First-principles data

DFT-r2SCAN run on Na₄P₃ (#63), at 300 K (remark: metallic, and in good metals electrons carry most of the heat; the lattice part leaves out scattering by electrons, so may be too high) finished: κph = 1.4 W/m-K, isotopically pure κph = 1.4 W/m-K, κph with boundary scattering for 100 nm grains = 1.3 W/m-K, thermal diffusivity α (lattice only) = 0.81 mm²/s, ρc_v = 1.77 MJ/(m³ K), heat-capacity-weighted phonon–phonon linewidth in per cent of frequency = 3.4
r²SCAN+rVV10 run on Zr₂MgK₂Se₆ (#12), at 300 K finished: κph = 1.6 W/m-K, isotopically pure κph = 1.6 W/m-K, κph with boundary scattering for 100 nm grains = 1.3 W/m-K, thermal diffusivity α (lattice only) = 1.1 mm²/s, ρc_v = 1.43 MJ/(m³ K), heat-capacity-weighted phonon–phonon linewidth in per cent of frequency = 3.8
DFT-r2SCAN run on nickelphosphide (trinickel phosphide), at 300 K (remark: metallic, and in good metals electrons carry most of the heat; the lattice part leaves out scattering by electrons, so may be too high) finished: κph = 2.9 W/m-K, isotopically pure κph = 2.9 W/m-K, κph with boundary scattering for 100 nm grains = 2.3 W/m-K, thermal diffusivity α (lattice only) = 0.84 mm²/s, ρc_v = 3.48 MJ/(m³ K), heat-capacity-weighted phonon–phonon linewidth in per cent of frequency = 2.2
DFT-r2SCAN run on Mg₂GeO₄ (magnesium orthogermanate) (#62), at 600 K finished: κph = 3.9 W/m-K, isotopically pure κph = 4.0 W/m-K, κph with boundary scattering for 100 nm grains = 3.3 W/m-K, thermal diffusivity α (lattice only) = 1.1 mm²/s, ρc_v = 3.47 MJ/(m³ K), heat-capacity-weighted phonon–phonon linewidth in per cent of frequency = 3.6